Computed values

We ran r2SCAN with HSE06 band edges on H at an interstitial site in stibiocolumbite (NbSbO4) (Δμ at the growth limit of lowest defect ΔHf) and found that its defect formation energy ΔHD,q (q = +1, EF = EV) is -1.48 eV and its defect formation energy ΔHD,q (q = -1, EF = EV) is 4.50 eV.
When Cl replacing O in WLa6O12 (R-3, No. 148) (18f site at (0.04, 0.86, 0.89), most favorable growth conditions for the defect) is calculated with r2SCAN with HSE06 band edges, the defect formation energy ΔHD,q (q = +1, EF = EV) is -1.50 eV and the defect formation energy ΔHD,q (q = 0, EF = EV) is 2.17 eV.